Calculations on Fe3Zn4 (I4/mmm) with r2SCAN yield a cell volume per atom of 13 Å³/atom.
Calculations on Zr2Pt2Se5Te3 (P3m1) (+2.4% biaxial strain in the (0001) plane) with r2SCAN+D3(BJ) yield a cell volume per atom of 26 Å³/atom.
With PET-OMat-S (machine-learned potential), we obtain for Cd3Hg2STe4 (R3m) a cell volume per atom of 34 Å³/atom.
Calculations on LiAgMnI4 (No. 82) with r2SCAN+U+rVV10 yield a cell volume per atom of 36 Å³/atom.